Calculated properties

## Nb2FeAl3 (P4332)
DFT-r2SCAN results
ρ: 5.92 g/cc
energy relative to the most stable decomposition products: -41 meV/atom
cohesive energy: 5.13 eV/atom
density of states at the Fermi energy: 0.50 per eV per atom

## Lu3O4 (Pnma)
DFT-r2SCAN results
ρ: 11.17 g/cc
energy relative to the most stable decomposition products: 146 meV/atom
cohesive energy: 7.01 eV/atom

## barium manganate(V) (R-3m)
DFT-r2SCAN results
ρ: 5.34 g/cc
energy relative to the most stable decomposition products: -62 meV/atom
cohesive energy: 5.28 eV/atom
measured: density = 5.25 g/cm³

## Sc3Se4 (Cmmm)
DFT-r2SCAN results
ρ: 4.69 g/cc
energy relative to the most stable decomposition products: -9 meV/atom
cohesive energy: 5.13 eV/atom
density of states at the Fermi energy: 0.29 per eV per atom

## KMn2HTe2 (P4/mmm)
r2SCAN+rVV10 results
ρ: 4.79 g/cc
energy relative to the most stable decomposition products: 36 meV/atom
cohesive energy: 3.18 eV/atom

## Cr2CoGa (P4/mmm)
DFT-r2SCAN results
ρ: 7.67 g/cc
energy relative to the most stable decomposition products: 92 meV/atom
cohesive energy: 3.64 eV/atom
density of states at the Fermi energy: 0.39 per eV per atom

## amorphous Ge9Se50Te41
r2SCAN+rVV10 results
remark: a learned potential made the glass
mass density: 4.956 g/cc
modulus of elasticity: 17.0 GPa
average atomic coordination: 2.31
bond length averaged over all bonds: 2.561 Å
energy of formation ΔEf: 0.0213 eV/atom

## Nb6BiSb (Fmmm)
DFT-r2SCAN results
ρ: 9.43 g/cc
energy relative to the most stable decomposition products: 263 meV/atom
cohesive energy: 5.37 eV/atom
density of states at the Fermi energy: 0.85 per eV per atom

## Ca2ZrO4 (P4122)
DFT-r2SCAN results
ρ: 3.76 g/cc
energy relative to the most stable decomposition products: 36 meV/atom
cohesive energy: 6.49 eV/atom

## MgZr3O (Cmcm)
DFT-r2SCAN results
ρ: 5.64 g/cc
energy relative to the most stable decomposition products: 85 meV/atom
cohesive energy: 5.45 eV/atom
density of states at the Fermi energy: 0.55 per eV per atom

## LiAg3O4 (P-43n)
DFT-r2SCAN results
ρ: 6.78 g/cc
energy relative to the most stable decomposition products: 7 meV/atom
cohesive energy: 3.21 eV/atom
density of states at the Fermi energy: 0.48 per eV per atom

## Ti4Se5S3 (Pm)
r2SCAN+D3(BJ) results
ρ: 4.464 g/cc
average nearest-neighbor distance ⟨dNN⟩: 2.462 Å
cell length a: 6.023 Å
unit-cell edge length b: 3.481 Å
lattice parameter c: 12.26 Å
β (conventional cell): 98.92 °

## Cu2BeSiS4 (Pmn21)
DFT-r2SCAN results
ρ: 3.66 g/cc
energy relative to the most stable decomposition products: 22 meV/atom
cohesive energy: 4.22 eV/atom

## Na3Zr4Se7 (R3)
DFT-r2SCAN results
ρ: 5.42 g/cc
energy relative to the most stable decomposition products: 112 meV/atom
cohesive energy: 4.56 eV/atom
density of states at the Fermi energy: 0.47 per eV per atom

## Ba2TiS4 (Pnma)
r2SCAN+rVV10 results
ρ: 3.92 g/cc
energy relative to the most stable decomposition products: -5 meV/atom
cohesive energy: 5.24 eV/atom

## melt-quenched amorphous Ge5As45Te50 (at.%)
r2SCAN+rVV10 results
remark: a learned potential made the glass
mass density: 5.231 g/cc
modulus of elasticity: 18.2 GPa
average atomic coordination: 2.60
bond length averaged over all bonds: 2.614 Å
energy of formation ΔEf: 0.103 eV/atom

## LaAl12O19 (P63mc)
DFT-r2SCAN results
ρ: 4.26 g/cc

## melt-quenched amorphous Ga2O3–SnO2 (39.9 mol% Ga2O3, 60.1 mol% SnO2)
r2SCAN+rVV10 results
remark: a learned potential made the glass
mass density: 5.899 g/cc
modulus of elasticity: 130.150 GPa
average coordination number of the cations: 5.196
bond length averaged over all bonds: 1.982 Å
energy of formation ΔEf: -1.879 eV/atom

## Cs3NaAg2Si3Te9 (P213)
r2SCAN+rVV10 results
ρ: 4.47 g/cc
energy relative to the most stable decomposition products: 66 meV/atom
cohesive energy: 3.12 eV/atom

## Y5NiSe4 (I4/m)
DFT-r2SCAN results
ρ: 5.68 g/cc

## HgThN (P4/nmm)
DFT-r2SCAN results
ρ: 11.10 g/cc
energy relative to the most stable decomposition products: -51 meV/atom
cohesive energy: 5.03 eV/atom
density of states at the Fermi energy: 0.47 per eV per atom

## Pt2HgPo3 (P-3m1)
vdW-DF3-opt2 results
ρ: 12.57 g/cc
energy relative to the most stable decomposition products: 13 meV/atom
density of states at the Fermi energy: 0.27 per eV per atom

## lead(II) sulfide (Cmcm)
r2SCAN+rVV10 results
remark: elastically unstable
ρ: 7.70 g/cc
measured: PbS (cubic, Fm-3m): density = 7.5 g/cm³

## LaBiSnS5 (Pnma)
r2SCAN+rVV10 results
ρ: 5.75 g/cc
energy relative to the most stable decomposition products: 43 meV/atom
cohesive energy: 4.31 eV/atom

## W4S6TeSe (Pm)
r2SCAN+D3(BJ) results
ρ: 8.157 g/cc
average nearest-neighbor distance ⟨dNN⟩: 2.438 Å
cell length a: 5.569 Å
unit-cell edge length b: 3.229 Å
lattice parameter c: 12.85 Å
β (conventional cell): 91.16 °

## melt-quenched amorphous Sb32Te55Se13 (at.%)
r2SCAN+rVV10 results
remark: a learned potential made the glass
mass density: 5.72 g/cc

## Nb2BN (Cmcm)
DFT-r2SCAN results
ρ: 7.92 g/cc
energy relative to the most stable decomposition products: 33 meV/atom
cohesive energy: 7.02 eV/atom
density of states at the Fermi energy: 0.26 per eV per atom
measured: density = 7.85 g/cm³ (orthorhombic, powder, X-ray density, nitrogen-deficient Nb2BN(1-x), X-ray diffraction)

## a-Zr40Co30Cu18Ni12 (at.%)
DFT-r2SCAN results
remark: a learned potential made the glass
mass density: 7.800 g/cc
average atomic coordination: 12.16
bond length averaged over all bonds: 2.804 Å
energy of formation ΔEf: -0.127 eV/atom

## Ru2CoAl4 (R-3m)
DFT-r2SCAN results
ρ: 6.200 g/cc
average nearest-neighbor distance ⟨dNN⟩: 2.504 Å
cell length a: 4.144 Å
lattice parameter c: 19.93 Å
average distance from the Co site to its 14 nearest neighbors: 2.692 Å

## Sn3Sb2Te6 (Cmcm)
r2SCAN+rVV10 results
ρ: 6.30 g/cc
energy relative to the most stable decomposition products: 35 meV/atom
cohesive energy: 2.97 eV/atom
density of states at the Fermi energy: 0.01 per eV per atom

## LiZn2FeTe4 (I-42m)
r2SCAN+rVV10 results
ρ: 5.14 g/cc
energy relative to the most stable decomposition products: 74 meV/atom
cohesive energy: 2.94 eV/atom

## Mg2SnGeP4 (I-4)
DFT-r2SCAN results
ρ: 3.21 g/cc
energy relative to the most stable decomposition products: 7 meV/atom
cohesive energy: 3.42 eV/atom